DFT results

Compound	Space group	Functional	Result
Cs2PtP2	Cmcm	r²SCAN+rVV10	lowest zone-center optical phonon frequency 42 cm^-1; frequency of the highest optical mode at the Γ point (LO–TO splitting included) 507 cm^-1
BaGeP2Se6	P21	r²SCAN+rVV10	lowest zone-center optical phonon frequency 39 cm^-1; frequency of the highest optical mode at the Γ point (LO–TO splitting included) 487 cm^-1; mean wavenumber of the polar vibrational modes 73 cm^-1
barium nitride hydride (Ba2NH)	R-3m	r²SCAN+rVV10	lowest zone-center optical phonon frequency 31 cm^-1; frequency of the highest optical mode at the Γ point (LO–TO splitting included) 841 cm^-1
Y2Br3	C2/m	r²SCAN+rVV10	lowest zone-center optical phonon frequency 64 cm^-1; frequency of the highest optical mode at the Γ point (LO–TO splitting included) 211 cm^-1